r²SCAN+rVV10 run on Ag₅HgCl₁₂ (P-1) finished: valence-band density-of-states effective mass = 13 mₑ, N_v at 300 K = 1.1e+21 per cm³, energy offset ΔE to the next same-spin valence band = 0.06 eV